DFT results

Ca3H5Cl (Cmcm) / r²SCAN / Cl-site Vzz: 1.38 ×10²¹ V/m² / asymmetry parameter η of the Cl EFG tensor: 0.66 / magnitude of e²qQ/h at the Cl site: 2.73 MHz / frequency of the uppermost Cl NQR line: 1.46 MHz
Sc4GeS3 (No. 139) / r²SCAN / Ge-site Vzz: -1.59 ×10²¹ V/m² / asymmetry parameter η of the Ge EFG tensor: 0.00 / magnitude of e²qQ/h at the Ge site: 7.55 MHz / frequency of the uppermost Ge NQR line: 1.26 MHz